DFT results

At the DFT (r2SCAN) level, Sr2Pt3Zn4Ga (P-4m2) shows a lightness in the CIE L*a*b* color space of 83, a CIELAB a* of 0.00, a colour coordinate b* of 9 and a chroma in the CIE L*a*b* colour space of 9.